First-principles data

rigid-ion Morse (force field) predicts that orthorhombic BaTiO<sub>3</sub> (C222<sub>1</sub>) (remark: doubtful) has a volume of the unit cell (60 atoms) of 798.7 Å³.
DFT-LDA predicts that rhombohedral ScInS<sub>2</sub> (R-3m) has a volume of the unit cell (hexagonal axes) of 252.9 Å³, a number of atoms in the cell of 12 and a volume per atom of 21.08 Å³.
CHGNet 0.3.0+D3(BJ) (machine-learned potential) gives orthorhombic AuHO (Aem2) a volume of the unit cell of 148.0 Å³ and a number of atoms in the cell of 12.
DFT (PBE) gives cubic FeIrGe (F-43m) a volume of the unit cell (Z = 4) of 196.9 Å³.